## cubic ZnF2 in #225
r2SCAN results
cell volume V: 123.9 Å³
number of atoms in the cell: 12
volume per atom: 10.33 Å³

## tetragonal InCuSiS4 in #82
r2SCAN results
cell volume V (Z = 2): 305.2 Å³
volume per atom: 21.80 Å³

## trigonal Sn4C3Ge in #156
CHGNet 0.3.0 (machine-learned potential) results
cell volume V (8 atoms): 152.4 Å³

## BaSrTi2O6 in P4/mmm
r2SCAN+rVV10 results
cell volume V: 122.9 Å³
number of atoms in the cell: 10
volume per atom: 12.29 Å³

## cubic Os2TaHf in #225
r2SCAN results
cell volume V: 262.9 Å³
number of atoms in the cell: 16

## rhombohedral Cd3S2Se in #160
r2SCAN results
cell volume V (hexagonal axes, Z = 3): 477.2 Å³
volume per atom: 26.51 Å³

## cubic Si3Ge5 in #215
LDA results
cell volume V (8 atoms): 167.0 Å³

## monoclinic Li4K4Te3Se in #6
optPBE-vdW results
cell volume V (12 atoms): 336.8 Å³
volume per atom: 28.07 Å³

## Cu2Sn2As3Sb in C2
r2SCAN results
cell volume V (16 atoms): 401.6 Å³
volume per atom: 25.10 Å³

## tetragonal Al4Cu5 in #139
PET-MAD-S 1.6 (machine-learned potential) results
cell volume V (Z = 2): 233.7 Å³

## cubic Cu5Ti in #216
OFR2 results
cell volume V (Z = 4): 296.4 Å³

## beta-quartz GeO2
PBE+D3(BJ) results
cell volume V: 149.1 Å³
number of formula units Z: 3

## cubic Ga4Ni4Ru3FeMn4 in #215
PBEsol results
cell volume V (Z = 1): 195.2 Å³

## zinc-blende GaP in F-43m
GFN1-xTB (tight binding) results
cell volume V (8 atoms): 180.2 Å³

## cubic Cm2Tc2O7 in #227
r2SCAN results
cell volume V: 1127 Å³
number of atoms in the cell: 88

## orthorhombic VTi3S8 in #71
r2SCAN results
cell volume V (Z = 2): 460.9 Å³

## SnSe2 in Fd-3m
PET-OMat-S (machine-learned potential) results
cell volume V (Z = 16): 1335 Å³

## monoclinic ScSbSe3 in #11
rVV10 results
cell volume V: 271.4 Å³
number of formula units Z: 2
volume per atom: 27.14 Å³

## cubic SnPt3 in #225
HSE06 results
cell volume V (Z = 4): 262.7 Å³

## orthorhombic Tl5GeTe4Br2 in #38
r2SCAN+rVV10 results
cell volume V: 864.2 Å³
number of atoms in the cell: 24

## rock-salt HfN in Fm-3m
LDA results
cell volume V (8 atoms): 89.15 Å³

## hexagonal CaSrNCl in #186
r2SCAN results
cell volume V (8 atoms): 167.6 Å³

## tetragonal AlAgMgCaS4 in #82
PET-OMAD-S+D3(BJ) (machine-learned potential) results
cell volume V (Z = 2): 360.5 Å³

## rhombohedral CaSbO3 in #146
r2SCAN results
cell volume V (hexagonal axes, 30 atoms): 418.2 Å³
volume per atom: 13.94 Å³